DFT results

At the r²SCAN level, Sc6Ru5 (space group Immm) (remark: metallic, and in good metals electrons carry most of the heat) shows a bulk over shear modulus of 3.30, a longitudinal sound speed of 5.10 km/s, a transverse sound speed of 2.37 km/s, a mean sound speed of 2.67 km/s, a Debye temperature of 305 K and a minimum lattice thermal conductivity of 0.81 W/(m K).
According to HSEsol, Fe substituting for Sb in tetradymite-type Sb2SeTe2 (space group R-3m) (1 in 14) has a net spin moment of the cell of 5 μB and a largest spin moment on one atom of 3.566 μB.